Computed values

Within r²SCAN+rVV10, Li2MgSnS4 in Pmn21 is found to have a net magnetic moment of 0.00 μB/formula unit.
CuMg$_2$GaS$_4$ in I$\bar{4}$ was studied in r²SCAN+rVV10, where its magnetic moment equals 0.00 μB per formula unit.
Within DFT (PBE), Hf3ZrNi2 in Fmm2 is found to have a magnetic moment of 0.00 μB per formula unit.
Within r²SCANh, InVO$_4$ in Pca2$_1$ is found to have a total spin moment per formula unit of 0.00 μB.
Y$_5$Si$_2$ in Pmc2$_1$ was studied in r2SCAN meta-GGA, where its total magnetic moment per formula unit equals 0.00 μB.
MnCo$_2$Al$_3$ in Cmmm was studied in r2SCAN meta-GGA (remark: not the ground state), where its magnetic moment equals 0.00 μB/formula unit.
Sr6ScCr(BO3)6 in R-3 was studied in r²SCAN+U, where its net moment per formula unit equals 3.00 μB.
Within r2SCAN meta-GGA, Na$_2$MnVO$_4$ in C2/m (remark: another spin order may be lower) is found to have a net moment of 6.0 μB/formula unit.
Within PBE+U, FeGa$_2$O$_4$ in Imma is found to have a total magnetic moment per formula unit of 0.00 μ_B.
SrNi$_{10}$Sb$_6$ in Pnma was studied in r2SCAN meta-GGA, where its M$_{tot}$ equals 0.00 μB per formula unit.
RaBa3Ta2O9 in P-6 was studied in r2SCAN meta-GGA, where its net magnetic moment equals 0.00 μB per formula unit.
Zr$_2$Fe$_3$Al in P6$_3$/mmc was studied in r2SCAN meta-GGA, where its magnetic moment per formula unit equals 0.00 μB.
Within r2SCAN meta-GGA, CaPd$_2$O$_2$(SeO$_4$) in Pnma is found to have a net moment per formula unit of 0.00 μB.
Within r2SCAN meta-GGA, Sr2AuScO4 in Pbcn is found to have a total magnetic moment of 0.00 μB per formula unit.
SrCr$_2$Mn$_2$O$_8$ in C2/m was studied in r2SCAN meta-GGA (remark: another spin order may be lower), where its net moment per formula unit equals 11.99 μB.
Dy$_5$Ge$_3$As in P6$_3$/mcm was studied in DFT (PBE) (remark: 4f moments left out), where its total magnetic moment per formula unit equals 0.00 μ_B.
LaYIn$_4$ in Pmma was studied in r2SCAN meta-GGA (remark: the magnetic order is undecided), where its total spin moment per formula unit equals 0.38 μB.
Within r2SCAN meta-GGA, BeSiO$_3$ in Pbcm is found to have a magnetic moment of 0.00 μB per formula unit.
Within r2SCAN meta-GGA, Mo$_4$GaB$_4$ in P$\bar{4}$m2 is found to have a total magnetic moment of 0.00 μB/formula unit.
Within HSE06+D3, BaZrSb$_2$ in I$\bar{4}$2d is found to have a magnetic moment per formula unit of 0.00 μB.
KNO$_2$ in Imm2 was studied in r²SCAN+rVV10, where its magnetic moment equals 0.00 μB/formula unit.
Zr$_2$Ti$_4$Co$_3$C$_3$ in C2/c was studied in r2SCAN meta-GGA, where its net moment equals 0.00 μB/formula unit.
Within DFT (PBEsol), CoNi$_2$Pt$_2$Pd in I$\bar{4}$m2 (remark: another spin order may be lower) is found to have a total spin moment of 3.95 μB/formula unit.
LaSc$_2$O$_4$ in C2/m was studied in r2SCAN meta-GGA, where its magnetic moment equals 0.00 μB/formula unit.
Within r²SCAN+U, LuNiO$_3$ perovskite in P2$_1$/c is found to have a magnetic moment of 1.0 μB per formula unit.
Co$_3$NiAl$_4$ in Im$\bar{3}$m was studied in r2SCAN meta-GGA (remark: another spin order may be lower), where its magnetic moment equals 1.66 μB/formula unit.
KYI3 in P63 was studied in r²SCAN+rVV10, where its total magnetic moment equals 0.00 μB per formula unit.
Within r²SCAN+U, Cs2MnO3 in C2/m is found to have a net magnetic moment of 0.00 μB per formula unit.
Within r²SCAN+SOC, TiCo$_2$Ni in P4/mmm (remark: doubtful) is found to have a magnetic moment per formula unit of 1.80 μB.
K$_5$V$_3$F$_{20}$ in P$\bar{1}$ was studied in r²SCAN+rVV10, where its total spin moment equals 0.00 μB per formula unit.
Within r²SCAN+rVV10, Cs$_2$TaCl$_6$ in Fm$\bar{3}$m is found to have a M$_{tot}$ of 1.00 μB per formula unit.
Within r²SCAN+rVV10, Li$_2$PbSiTe$_4$ in I$\bar{4}$2m is found to have a total magnetic moment of 0.00 μB/formula unit.